Computed values

| Formula | Space group | Functional | Result |
|---|---|---|---|
| BaPb₂Te₃ | No. 164 | r2SCAN | unit cell volume (12 atoms) 454.3 Å³ |
| SrAgSeCl | P4/nmm | r2SCAN | unit cell volume (Z = 2) 195.0 Å³ |
| Sc3RuZn8 | P3m1 | r2SCAN | unit cell volume 186.1 Å³; number of formula units Z 1 |
| TiRuNi2Ge2 | P4mm | r2SCAN | unit cell volume (6 atoms) 80.39 Å³ |
| In₃GaP₃As | No. 8 | PBEsol | unit cell volume (16 atoms) 394.2 Å³ |
| Cs₂MgGeTe₄ | No. 70 | r2SCAN+rVV10 | unit cell volume 2675 Å³; number of atoms in the cell 64 |
| SnWO5 | Pc | PBE | cell volume 198.2 Å³; number of atoms in the cell 14 |
| Ba3SrBi2O9 | P-3m1 | PBEsol | unit cell volume 247.6 Å³; number of atoms in the cell 15 |